Computed values

rhombohedral Sb2Se2Te (R-3m, rhombohedral) was studied in HSE06 hybrid DFT, where its calculated smallest direct gap equals 0.722 eV.
rhombohedral O12WY6 (R-3, rhombohedral) (-1.5% biaxial strain in the (11-20) plane) was studied in HSE06 hybrid DFT, where its calculated smallest direct gap equals 4.573 eV.
Within DD-RSH-CAM, tetragonal OSeZn2 (P-4m2, tetragonal) is found to have a calculated smallest direct gap of 2.002 eV.
tetragonal Ca2F7K3 (I4/mmm, tetragonal) was studied in evGW@r2SCAN, where its calculated smallest direct gap equals 11.15 eV and its median photon energy of the optical transitions equals 22.27 eV.
Within evGW0@r2SCAN, tetragonal CaCu2Se4Si (I-42m, tetragonal) (remark: doubtful: the k-mesh, or the interpolation on it, may be too coarse) is found to have a calculated smallest direct gap of 2.178 eV.
Within HSE06 hybrid DFT, HfTiO4 (P4/nmm) (on the lattice of HfZrO4) is found to have a calculated smallest direct gap of 2.667 eV.
rhombohedral lead(II) titanate (PbTiO3) (R3m, rhombohedral) (on the lattice of PbHfO3) was studied in r2SCAN+rVV10, where its calculated smallest direct gap equals 3.119 eV.
Within MN12-SX, orthorhombic Al2As2GaSb (Imm2, orthorhombic) is found to have a calculated smallest direct gap of 1.716 eV.
In3Al2P4Sb (R3m) was studied in r2SCAN meta-GGA, where its calculated smallest direct gap equals 0.802 eV.
monoclinic Ge3Si2Sn (Cm, monoclinic) (-1% biaxial strain in the (001) plane) was studied in HSE06 hybrid DFT, where its calculated smallest direct gap equals 1.159 eV, its energy relative to the unstrained structure equals 2.310 meV per atom and its average in-plane normal stress (+ tensile, − compressive) equals -1.592 GPa.
Within HSE06 hybrid DFT, tetragonal ordered BeS0.5Se0.5 (P-4m2, tetragonal) (at 4.5 GPa) is found to have a calculated smallest direct gap of 3.515 eV.
tellurantimony (diantimony tritelluride) (+0.8% uniaxial strain along [1-100]) was studied in r2SCAN0+SOC, where its calculated smallest direct gap equals 0.506 eV.
orthorhombic silicon(II) sulfide (SiS) (Cmc21, orthorhombic) (+0.75% uniaxial strain along [100]) was studied in TM (remark: doubtful: the gap is so narrow that the bands may be crossed or inverted), where its calculated smallest direct gap equals 0.226 eV.
a (100)-oriented tetragonal GeSi2 surface (I41/amd, tetragonal) (7.8 Å film, hydrogen-capped) was studied in HSE06 hybrid DFT, where its calculated smallest direct gap equals 1.813 eV.
tetragonal silicon(IV) sulfide (-3% uniaxial strain along [001]) was studied in HSE06 hybrid DFT, where its calculated smallest direct gap equals 4.320 eV.
Within PBE0-1/3, tetragonal As4CdGa2Sn (I-42m, tetragonal) is found to have a calculated smallest direct gap of 1.715 eV.